Simulation summary

crystal	symmetry	case	theory	result
CsLiPbCl6	P312	-	r2SCAN+rVV10 shifted to the HSE06 gap	E_onset (direct absorption, α = 1/μm) 3.05 eV; theoretical energy difference ΔE (absorption onset minus band gap) 0.08 eV; E_onset (direct absorption, α = 10/μm) 3.17 eV; 589 nm absorption coefficient due to k-conserving transitions 0.00 per μm; ideal PCE at 0.5 μm absorber thickness (direct transitions only) 4.2 %
triclinic Ti4TaNb2	P-1	-	DFT-r2SCAN	average atomic basin volume of titanium from Bader analysis 14.2 Å3; average atomic basin volume of tantalum from Bader analysis 23.6 Å3; average atomic basin volume of niobium from Bader analysis 21.1 Å3
monoclinic Ba2ZnSbP	P21/m	T = 300 K	r2SCAN+rVV10	heat-carrier mean free path (median) 17 nm; median group velocity of heat-carrying phonons 1.6 km/s; κ-weighted median phonon relaxation time 10 ps
NiC2O4	P21/c	at 300 K	r2SCAN+U	heat-carrier mean free path (median) 23 nm; median group velocity of heat-carrying phonons 3.6 km/s; κ-weighted median phonon relaxation time 6.0 ps
CsNaYCl5	C2/c	-	r2SCAN+rVV10	mean Bader effective charge QB of Cs 0.88 e; mean Bader effective charge QB of Na 0.89 e; mean Bader effective charge QB of Y 2.19 e; mean Bader effective charge QB of Cl -0.79 e
BaPd4B	Pnma	-	DFT-r2SCAN	shear modulus 40 GPa; elastic modulus (E) 106 GPa
trigonal NaBiMgCl6	P-31c	-	r2SCAN+rVV10	energy above hull (E_hull) 1 meV per atom; atomization energy per atom 3.25 eV per atom; ρ 3.38 g/cc; heat of formation with spin-orbit effects included -1.717 eV per atom
MnRhO4	P21/c	-	r2SCAN+U	site-projected magnetic moment of Mn 2.61 μ_B; site-projected magnetic moment of Rh -0.46 μ_B
monoclinic Ca6PN2	C2/m	-	DFT-r2SCAN	P-site Vzz 2.73 ×10²¹ V/m²; quadrupole asymmetry parameter for phosphorus 0.39; N-site Vzz -1.03 ×10²¹ V/m²; quadrupole asymmetry parameter for nitrogen 0.83; modulus of the nitrogen nuclear quadrupole coupling e²Qq/h 0.510 MHz; highest ν_NQR(N) 0.488 MHz
tetragonal Rb2TlInSe4	I-4	-	r2SCAN+rVV10	DOS effective mass md* of the conduction band 0.33 m_0; effective density of states in the conduction band at 300 K 4.7e+18 per cm³; energy separation to the next conduction band 1.93 eV; effective mass (holes) 0.67 m_0; density-of-states mass md* for holes 0.71 m_0; effective valence band density of states (300 K) 1.5e+19 per cm³
tetragonal SrCrMnP2	I-4m2	-	r2SCAN with spin–orbit coupling	magnetocrystalline anisotropy K 0.50 MJ/m³; magnetic anisotropy energy (MAE) 0.15 meV per magnetic atom
orthorhombic BaLaAl2Ge	Cmcm	-	DFT-r2SCAN	shortest Al–Ge bond length 2.53 Å; Al–Al nearest-neighbor distance 2.56 Å; shortest Ba–Ge bond length 3.35 Å; shortest La–Al bond length 3.38 Å
trigonal Sc2MgCu3	P-3m1	-	DFT-r2SCAN	shortest Mg–Cu bond length 2.72 Å; shortest Sc–Cu bond length 2.74 Å
SbS2	C2/m	-	HSE06 with spin–orbit coupling	intrinsic thermopower at 900 K -304 uV/K
rhombohedral Sr8SnPbO12	R-3	+2% axial strain in the [11-20] direction	PET-MAD-S 1.6+D3(BJ) (machine-learned potential)	strain energy Es 2.013 meV per atom; stress along the uniaxial loading direction (positive for tension) 2.063 GPa
zinc-blende ZnPo	-	electrons in the conduction band	HSE06 with spin–orbit coupling	Seebeck coefficient at 600 K and a carrier concentration of 1e+18 cm⁻³ -76 uV/K; Seebeck coefficient at 600 K and a carrier concentration of 1e+19 cm⁻³ -71 uV/K
cubic Cs2SrPuO6	Fm-3m	-	DFT-r2SCAN	√⟨u²⟩ per Cartesian component for Cs at 0 K 0.042 Å; √⟨u²⟩ per Cartesian component for Sr at 0 K 0.041 Å; √⟨u²⟩ per Cartesian component for Pu at 0 K 0.027 Å; √⟨u²⟩ per Cartesian component for O at 0 K 0.067 Å
SrAs	P-6m2	-	r2SCAN and r2SCAN+rVV10	highest polar longitudinal optical phonon frequency 209 1/cm
tetragonal ordered ZnSe0.2S0.8	I-4m2	-	G0W0 with spin-orbit coupling	theoretical Eg 3.30 eV
Cs3TiBr6	C2/c	-	r2SCAN+U+rVV10	Ti-site Vzz 8.59 ×10²¹ V/m²; quadrupole asymmetry parameter for titanium 0.06; modulus of the titanium nuclear quadrupole coupling e²Qq/h 51.3 MHz; highest ν_NQR(Ti) 11.0 MHz
triclinic C12H8Br2CoN4	P-1	-	r2SCAN+rVV10	C45 -0.6 GPa; C46 -0.9 GPa; C56 -0.4 GPa
monoclinic Y(SH)2Cl	P21/m	-	r2SCAN+rVV10	Y-site Vzz 2.84 ×10²¹ V/m²; quadrupole asymmetry parameter for yttrium 0.76; Cl-site Vzz -6.80 ×10²¹ V/m²; quadrupole asymmetry parameter for chlorine 0.11; modulus of the chlorine nuclear quadrupole coupling e²Qq/h 13.4 MHz; highest ν_NQR(Cl) 6.73 MHz
trigonal CoTeS	P3m1	-	r2SCAN+rVV10	exfoliation energy 33.1 meV/Å²; energy of exfoliation 116 meV per atom; Fermi-level DOS of the isolated layer 0.36 per eV per atom; electrostatic potential step across the monolayer 1.34 eV; single-layer thickness (outermost atoms, center to center) 2.85 Å
monoclinic Ba2AlGeP	P21/m	T = 300 K	r2SCAN+rVV10	heat-carrier mean free path (median) 24 nm; median group velocity of heat-carrying phonons 1.8 km/s; κ-weighted median phonon relaxation time 13 ps